Simulation summary

| formula | space group | functional | result | experiment |
|---|---|---|---|---|
| ZrNb4S8 | P63/mmc | r2SCAN | E above hull 0.0 meV atom⁻¹; E_coh 5.70 eV/atom; density of states at the Fermi energy 0.05 per eV per atom; bare Sommerfeld coefficient 1.6 mJ/(mol K²); volumetric mass density 4.76 g/cc | - |
| NiSb alloyed with Sn at 1 of 10 Sb positions | - | r2SCAN | volume change on formation from the elements -18.1 %; formation energy -0.263 eV/atom; formation energy relative to competing phases -0.0070 eV/atom | - |
| Ag4Zn5Sn | Immm | r2SCAN | E above hull 79 meV atom⁻¹; E_coh 2.18 eV/atom; density of states at the Fermi energy 0.28 per eV per atom; bare Sommerfeld coefficient 6.5 mJ/(mol K²); volumetric mass density 8.47 g/cc; ΔHf (incl. SOC) 0.033 eV/atom | - |
| Sr8Au2N | C2/m | r2SCAN+rVV10 | E above hull 71 meV atom⁻¹; E_coh 2.98 eV/atom; density of states at the Fermi energy 0.55 per eV per atom; bare Sommerfeld coefficient 14.3 mJ/(mol K²); volumetric mass density 4.31 g/cc; ΔHf (incl. SOC) -0.436 eV/atom | - |
| B-Ho2O3 | - | r2SCAN | phonon entropy Sph(50 K) 10.5 J/(mol K); phonon entropy Sph(100 K) 33.5 J/(mol K); phonon entropy Sph(200 K) 78.5 J/(mol K); phonon entropy Sph(298 K) 115.5 J/(mol K); phonon entropy Sph(600 K) 193.5 J/(mol K); phonon entropy Sph(1000 K) 255.0 J/(mol K) | Ho2O3 (Ia-3): standard entropy = 37.8 cal/(mol K) (298.15 K, includes estimated low-temperature extrapolation, cryogenic heat capacity) |
| La8FeCu2 | C2/m | r2SCAN | E above hull 116 meV atom⁻¹; E_coh 3.94 eV/atom; density of states at the Fermi energy 0.92 per eV per atom; bare Sommerfeld coefficient 23.8 mJ/(mol K²); volumetric mass density 6.25 g/cc | - |
| Ag2GaGeSe4 | I-4 | r2SCAN+rVV10 | E above hull 104 meV atom⁻¹; E_coh 3.31 eV/atom; density of states at the Fermi energy 0.51 per eV per atom; bare Sommerfeld coefficient 9.52 mJ/(mol K²); volumetric mass density 5.47 g/cc | - |
| TiMnFe | Imma | r2SCAN | E_coh 4.35 eV/atom; density of states at the Fermi energy 0.64 per eV per atom; bare Sommerfeld coefficient 4.53 mJ/(mol K²); volumetric mass density 6.53 g/cc | - |